Computed values

| Crystal | Space group | Case | Method | Remark | DOS within ~0.4 eV of EF [states/eV per atom] |
|---|---|---|---|---|---|
| TiCoPtAl | F222, No. 22 | - | r2SCAN | doubtful: the average over energy may be far from the value at the Fermi level itself, and can even change the other way | 0.551 |
| TiReSn2S8 | C2/m, No. 12 | keeping the ZrReSn2S8 lattice | LDA | - | 0.497 |